DFT results

| Crystal | Space group | Method | Result |
|---|---|---|---|
| Ca₅RhPd₄ | P4/mmm, no. 123 | SevenNet-l3i5 (machine-learned potential) | cell volume 216.4 Å³; number of atoms in the cell 10; volume per atom 21.64 Å³ |
| CaMgLaPt₂ | F222, no. 22 | SCAN+rVV10 | cell volume (20 atoms) 456.1 Å³ |
| TiMo₃ | Immm, no. 71 | PBEsol | cell volume 243.8 Å³; number of atoms in the cell 16; volume per atom 15.24 Å³ |
| CaAuAs | Amm2 | PET-OMAD-S (machine-learned potential) | cell volume (6 atoms) 132.9 Å³ |
| TiNi2Sn | Fm-3m | PET-OMat-S (machine-learned potential) | cell volume 228.4 Å³; number of atoms in the cell 16 |
| Ti2NbZn | F-43m | r2SCAN | cell volume (Z = 4) 267.2 Å³; volume per atom 16.70 Å³ |
| TlGaO₂ | P2₁2₁2₁, no. 19 | r2SCAN+rVV10 | cell volume 249.4 Å³; number of atoms in the cell 16 |
| ZrPd4Pt | Cmmm | r2SCAN | cell volume (12 atoms) 189.2 Å³ |
| HgPb₂ZnSeTe₃ | Pmm2, no. 25 | LDA | cell volume (8 atoms) 277.8 Å³ |
| LiGa₂F₇ | C222, no. 21 | r2SCAN | cell volume 483.2 Å³; number of formula units Z 4 |
| Sr₄V₂O₄(Se₂O₅)(SeO₃)₄ | Fdd2, no. 43 | r2SCAN+rVV10 | cell volume 3823 Å³; number of formula units Z 8; volume per atom 14.48 Å³ |
| BaCeMnN₄ | P2₁/m, no. 11 | r2SCAN | cell volume 227.2 Å³; number of atoms in the cell 14; volume per atom 16.23 Å³ |
| KZn₄SnAs₂ | R-3m, no. 166 | PBEsol | cell volume (hexagonal axes, Z = 3) 535.0 Å³ |
| TlBiS₂ | R-3m, no. 166 | RPBE | cell volume (hexagonal axes, 12 atoms) 349.2 Å³ |
| Pd₅CuCd₄ | P4/mmm, no. 123 | PBEsol | cell volume 157.3 Å³; number of atoms in the cell 10 |
| BaMg | P4/mmm, no. 123 | BLYP | cell volume 84.20 Å³; number of formula units Z 1 |
| Mn2GaB | Pmn21 | PBEsol | cell volume 87.32 Å³; number of formula units Z 2; volume per atom 10.91 Å³ |
| Si₄Ge₃C | P-43m, no. 215 | SCAN | cell volume 144.3 Å³; number of atoms in the cell 8 |
| Sr₂SnO₂SeS | Cm, no. 8 | r2SCAN | cell volume (Z = 2) 290.8 Å³; volume per atom 20.77 Å³ |
| CH₄N₂S | P2₁/c, no. 14 | rVV10 | cell volume (Z = 4) 372.6 Å³ |
| SnB2O5 | P21/c | r2SCAN | cell volume (Z = 4) 271.4 Å³ |
| Fe₃Pt₂Ni₃ | R3m, no. 160 | PBEsol | cell volume (hexagonal axes, 24 atoms) 293.3 Å³ |
| MgAl | R-3m, no. 166 | PBEsol | cell volume (hexagonal axes) 114.9 Å³; number of atoms in the cell 6 |
| MgZn₂O₃ | P31m, no. 157 | SOGGA | cell volume 141.7 Å³; number of formula units Z 2; volume per atom 11.81 Å³ |